formula, symmetry, theory, result
Cr5F11, "Amm2, #38", r2SCAN+U, volume of the unit cell 447.7 Å³; number of atoms in the cell 32
scheelite CaWO4, -, r2SCAN+D4, unit cell volume 311.5 Å³; number of atoms in the cell 24
Ca3Al2As4, "C2/m, #12", r2SCAN+rVV10, volume of the unit cell 425.9 Å³; number of formula units Z 2
Cs4KCuO2Se, "P4/mmm, #123", DFT-PBEsol, unit cell volume 299.0 Å³; number of formula units Z 1
CaAgO2, "C2/m, #12", BEEF-vdW, unit-cell volume 225.4 Å³; number of formula units Z 4
GeS2, "P2_1/c, #14", PET-OMAD-S+D3(BJ) (machine-learned potential), volume of the conventional unit cell (12 atoms) 260.8 Å³
PbGeGa2F10, "C2, #5", SevenNet-0 (machine-learned potential), unit cell volume (Z = 2) 432.8 Å³
BaSbClF6, "R3m, #160", DFT-r2SCAN, cell volume V (hexagonal axes) 527.3 Å³; number of atoms in the cell 27; volume per atom 19.53 Å³